Q: What does r²SCAN give for half-Heusler ThRhSb?
A: The cell volume V is 301.4 Å³ and the number of atoms in the cell is 12.

Task: estimate the r²SCAN result for LaYAu3 [Cmcm].
Answer: cell volume V 486.6 Å³ and number of formula units Z 4

Q: What does GGA-PBEsol give for CaC₂-II?
A: The cell volume V (12 atoms) is 186.5 Å³.

Q: What does PET-MAD-S 1.6 (machine-learned potential) give for CsLuF₄ [R3̄m, No. 166]?
A: The cell volume V (hexagonal axes, 18 atoms) is 318.5 Å³ and the volume per atom is 17.69 Å³.

Task: estimate the PET-OMAD-S (machine-learned potential) result for Au₂CuIn [Pmmn, No. 59].
Answer: cell volume V 133.1 Å³ and number of formula units Z 2

Task: estimate the PET-OMat-S (machine-learned potential) result for BaSn₃Pd [I4mm, No. 107].
Answer: cell volume V (10 atoms) 280.0 Å³ and volume per atom 28.00 Å³

Q: What does PET-OMat-S (machine-learned potential) give for LaCuO₃ [Pm3̄m, No. 221]?
A: The cell volume V is 57.91 Å³, the number of formula units Z is 1 and the volume per atom is 11.58 Å³.

Task: estimate the PET-MAD-S 1.6 (machine-learned potential) result for K₂SCl₆ [C2/m, No. 12].
Answer: cell volume V (Z = 2) 459.3 Å³

Task: estimate the r²SCAN+rVV10 result for orthorhombic PdSe₂.
Answer: cell volume V 262.4 Å³ and number of formula units Z 4

Task: estimate the r²SCAN+rVV10 result for RaLaBr₄ [C2/c, No. 15].
Answer: cell volume V 835.2 Å³, number of atoms in the cell 24 and volume per atom 34.80 Å³

Q: What does MACE-MPA-0 (machine-learned potential) give for Mo₂RuNiSi₂ [P4̄m2, No. 115]?
A: The cell volume V is 93.24 Å³ and the number of atoms in the cell is 6.

Q: What does DFT-LDA give for RbCdF₃ [Pm3̄m, No. 221]?
A: The cell volume V (Z = 1) is 80.75 Å³.

Task: estimate the GGA-PBEsol result for SbN3 [R3].
Answer: cell volume V (hexagonal axes, Z = 3) 151.9 Å³ and volume per atom 12.66 Å³

Task: estimate the r²SCAN result for LaRhAsO [P4/nmm, No. 129].
Answer: cell volume V (Z = 2) 145.9 Å³

Task: estimate the PET-OMat-S+D3(BJ) (machine-learned potential) result for InAl₆P₄Sb₃ [Cm, No. 8].
Answer: cell volume V (28 atoms) 677.6 Å³

Task: estimate the r²SCAN result for FeHgSn₂ [P1, No. 1].
Answer: cell volume V 2198 Å³ and number of atoms in the cell 80

Task: estimate the r²SCAN result for Sr₄TeS₃ [Pm3̄m, No. 221].
Answer: cell volume V 243.2 Å³, number of formula units Z 1 and volume per atom 30.40 Å³

Task: estimate the GGA-PBEsol result for TiGeSi [Imm2, No. 44].
Answer: cell volume V (Z = 2) 88.49 Å³ and volume per atom 14.75 Å³

Task: estimate the BEEF-vdW result for CdSc₂Zr [P4/mmm, No. 123].
Answer: cell volume V 92.43 Å³, number of formula units Z 1 and volume per atom 23.11 Å³

Task: estimate the EAM (force field) result for AgNi2Cu2 [Fmm2].
Answer: cell volume V (Z = 4) 256.7 Å³ and volume per atom 12.83 Å³

Q: What does r²SCAN give for Fe₆Co [R3̄m, No. 166]?
A: The cell volume V (hexagonal axes, 21 atoms) is 242.3 Å³.

Q: What does WC give for MoCuAl [I4mm]?
A: The cell volume V is 82.25 Å³ and the number of formula units Z is 2.

Task: estimate the vdW-DF3-opt2 result for Ca₄S₃ [R3̄m, No. 166].
Answer: cell volume V (hexagonal axes) 531.1 Å³ and number of formula units Z 3

Q: What does r²SCAN give for Ti2ZnGa [I4/mmm]?
A: The cell volume V is 122.3 Å³, the number of atoms in the cell is 8 and the volume per atom is 15.29 Å³.

Task: estimate the HSE12s result for Sc₃CoGa₃Ge₂ [P6̄2m, No. 189].
Answer: cell volume V 150.0 Å³ and number of atoms in the cell 9

Q: What does PET-MAD-S 1.6 (machine-learned potential) give for RaMg₂TeS₂ [Immm, No. 71]?
A: The cell volume V is 329.3 Å³ and the number of atoms in the cell is 12.

Q: What does GGA-PBE give for GaIn₃N₄ [P4̄3m, No. 215]?
A: The cell volume V is 119.4 Å³ and the number of formula units Z is 1.

Task: estimate the r²SCAN result for MgTi4N5 [Immm].
Answer: cell volume V (Z = 2) 190.4 Å³

Q: What does r²SCAN+rVV10 give for Sb3Se2 [R-3m]?
A: The cell volume V (hexagonal axes) is 415.7 Å³ and the number of formula units Z is 3.

Q: What does MEAM (force field) give for MnFe6Co [I4/mmm]?
A: The cell volume V (16 atoms) is 187.6 Å³ and the volume per atom is 11.72 Å³.

Task: estimate the PET-OMAD-S (machine-learned potential) result for RbC [Pnma, No. 62].
Answer: cell volume V (Z = 8) 420.2 Å³

Q: What does SevenNet-l3i5 (machine-learned potential) give for NaAg₂ [Fd3̄m, No. 227]?
A: The cell volume V is 523.7 Å³ and the number of atoms in the cell is 24.